When a Zn antisite on the Na site in NaZnP (No. 129) is calculated with r²SCAN with HSE06 band edges (remark: further charges may be stable), the zero-phonon line for hole capture in charge state -1 is 0.98 eV, the reorganisation energy λ for hole capture by a centre of charge -1 is 0.29 eV, the mean phonon energy ħω for hole capture at q = -1 is 24 meV, the lower-bound estimate of the Huang–Rhys parameter S for hole trapping in charge state -1 is 12.0, the classical hole capture barrier (q = -1) is 0.42 eV and the peak photon energy emitted if hole capture by the -1 charge state is radiative is 0.69 eV.
When Ba replacing Rb in Rb2PtCl6 (rubidium hexachloroplatinate) (No. 225) is calculated with r²SCAN+rVV10 with HSE06 band edges (remark: further charges may be stable), the zero-phonon line for hole capture in charge state 0 is 2.12 eV, the reorganisation energy λ for hole capture by a centre of charge 0 is 0.91 eV, the mean phonon energy ħω for hole capture at q = 0 is 25 meV, the lower-bound estimate of the Huang–Rhys parameter S for hole trapping in charge state 0 is 35.7, the classical hole capture barrier (q = 0) is 0.40 eV and the peak photon energy emitted if hole capture by the 0 charge state is radiative is 1.21 eV.
We ran r²SCAN with HSE06 band edges on an O vacancy defect in larnite (dicalcium silicate) (4e (0.15, 0.17, 0.14)) and found that its zero-phonon line for hole capture in charge state -1 is 6.14 eV, its reorganisation energy λ for hole capture by a centre of charge -1 is 1.13 eV, its mean phonon energy ħω for hole capture at q = -1 is 61 meV, its lower-bound estimate of the Huang–Rhys parameter S for hole trapping in charge state -1 is 18.4, its classical hole capture barrier (q = -1) is 5.54 eV and its peak photon energy emitted if hole capture by the -1 charge state is radiative is 5.01 eV.
When an O interstitial in Sc2WO6 (No. 136) is calculated with r²SCAN with HSE06 band edges (remark: further charges may be stable), the zero-phonon energy for electron capture at a centre of charge -1 is 2.41 eV, the lattice relaxation energy for electron capture by the -1 charge state is 1.72 eV, the average vibrational quantum for electron capture by a centre of charge -1 is 53 meV, the HR factor S, lower limit (e⁻ capture, charge state -1) is 32.5 and the classical electron capture barrier ΔEb (initial charge -1) is 0.07 eV.
When Zn on Li's site in Li4SeO5 (C2/c) (site 8f at 0.2 0.34 0.15) is calculated with r²SCAN with HSE06 band edges (remark: further charges may be stable), the zero-phonon line for hole capture in charge state -1 is 3.30 eV, the reorganisation energy λ for hole capture by a centre of charge -1 is 1.21 eV, the mean phonon energy ħω for hole capture at q = -1 is 59 meV, the lower-bound estimate of the Huang–Rhys parameter S for hole trapping in charge state -1 is 20.5 and the peak photon energy emitted if hole capture by the -1 charge state is radiative is 2.09 eV.
When a N vacancy defect in CuC3NH4I (No. 2) is calculated with r²SCAN+rVV10 with HSE06 band edges, the zero-phonon line for hole capture in charge state -1 is 1.27 eV, the reorganisation energy λ for hole capture by a centre of charge -1 is 0.22 eV and the peak photon energy emitted if hole capture by the -1 charge state is radiative is 1.05 eV.
When Fe replacing Mg in MgZn2N2 (No. 164) is calculated with r²SCAN with HSE06 band edges (remark: further charges may be stable), the zero-phonon line for hole capture in charge state 0 is 1.19 eV, the reorganisation energy λ for hole capture by a centre of charge 0 is 0.49 eV, the mean phonon energy ħω for hole capture at q = 0 is 44 meV, the peak photon energy emitted if hole capture by the 0 charge state is radiative is 0.70 eV and the PL FWHM (300 K, hole capture, initial charge 0) is 0.42 eV.
When a La vacancy defect in tetragonal lanthanum niobate is calculated with r²SCAN with HSE06 band edges (remark: further charges may be stable), the zero-phonon energy for electron capture at a centre of charge -2 is 4.27 eV, the lattice relaxation energy for electron capture by the -2 charge state is 1.11 eV, the average vibrational quantum for electron capture by a centre of charge -2 is 58 meV, the HR factor S, lower limit (e⁻ capture, charge state -2) is 19.1, the classical electron capture barrier ΔEb (initial charge -2) is 2.26 eV and the PL band maximum ħω_max for radiative capture of a CBM electron in charge state -2 is 3.17 eV.